{"formula": "CaInP", "sg": "P4/nmm", "xc": "r2SCAN+rVV10", "calculated band gap Eg [eV]": 0.0}
{"formula": "Lu2Cu2O2SeS", "sg": "P4mm", "xc": "r²SCAN", "basal-plane hole effective mass [m_e]": 0.69, "hole effective mass along c [m_e]": 4.0}
{"formula": "HfSi on a Si(110) substrate, with B segregated at the interface", "xc": "r2SCAN with HSE06 band edges", "remark": "this method failed its lab check", "Schottky barrier to the conduction band [eV]": 0.36, "Schottky barrier to the valence band [eV]": 0.75}
{"formula": "Zn4SeS3", "sg": "P-43m", "xc": "r²SCAN", "max. EO coefficient rij [pm/V]": 2.23, "maximum electro-optic figure of merit n³r [pm/V]": 30.1, "max. EO figure of merit n³r/εr (εr parallel to the field) [pm/V]": 3.42, "n": 2.38}